DFT results

| compound | symmetry | theory | result |
|---|---|---|---|
| orthorhombic Sc2TaCo2 | Immm | r²SCAN | sizes of spin moments (with spin-orbit coupling, Co) 0.43 μB |
| monoclinic Ba4As2ICl | P2/m | r2SCAN+rVV10 | electrons per atom (filled shells, Ba 5p) 6.0; band centre from the valence band top (filled shells, Ba 5p) -12.98 eV; electrons per atom (filled shells, As 4s) 1.8; band centre from the valence band top (filled shells, As 4s) -8.36 eV; electrons per atom (filled shells, As 4p) 5.0; band centre from the valence band top (filled shells, As 4p) -0.42 eV |
| monoclinic KLiCdS2 | P2/c | MACE-MPA-0 (machine-learned potential) | lowest optical phonon at the zone centre (negative if imaginary) -92.85 cm⁻¹ |
| HfCo2B2 | I4/mmm | r²SCAN | permittivity at 633 nm (ε1) 0.77; permittivity at 633 nm (ε2) 26 |
| cubic Nb6RuPd | Pm-3 | r²SCAN | formation energy -0.20 eV per atom |
| tetragonal Mn2FeF6 | P4_2/mnm | r2SCAN+U | bulk over shear modulus 3.25; longitudinal sound speed 5.91 km/s; transverse sound speed 2.76 km/s; mean sound speed 3.11 km/s; Debye temperature 395 K; minimum lattice thermal conductivity 1.2 W/(m K) |
| β-MgMoO4 | C2/m | r²SCAN | energy above hull 0.0 meV/atom; cohesive energy 5.61 eV/atom; density 3.81 g/cm³ |
| Mg3ZnCl8 | R-3m | r2SCAN+rVV10 | nearest neighbours (Zn–Cl) 2.47 Å; nearest neighbours (Mg–Cl) 2.49 Å |